Computed values

Task: estimate the DFT-r2SCAN result for NiPd3Sb2 (Cmc21).
Answer: principal EFG component Vzz at the Ni site -3.33 ×10²¹ V/m², EFG asymmetry parameter η at the Ni site 0.86, size of the Ni NMR quadrupolar coupling CQ 13.0 MHz and highest nuclear quadrupole resonance frequency of nickel 7.29 MHz

Task: estimate the DFT-HSE06 result for a (111) slab of sodium telluride (Na2Te) (No. 225) (terminated by Na over Te, from the bulk band edges).
Answer: surface electron affinity 1.60 eV

Task: estimate the DFT-r2SCAN result for Ti3MoB4 (No. 6).
Answer: 3d orbital population per Ti atom (occupied states) 2.8, centre of gravity of the occupied Ti 3d states with respect to the Fermi energy -1.96 eV, 4d orbital population per Mo atom (occupied states) 5.1, centre of gravity of the occupied Mo 4d states with respect to the Fermi energy -2.76 eV, 2p orbital population per B atom (occupied states) 2.6 and centre of gravity of the occupied B 2p states with respect to the Fermi energy -3.75 eV

Task: estimate the DFT-r2SCAN result for Sc6CoIn2 (P-62m).
Answer: mean atomic volume 22.1 Å³/atom